compound	space group	method	unit-cell volume (Z = 1) [Å³]	volume per atom [Å³]
Ga2AlAsSb2	P3m1	DFT (r2SCAN)	162.1	27.02
Pt2NiSn	P4/mmm, no. 123	DFT (PBEsol)	59.81	14.95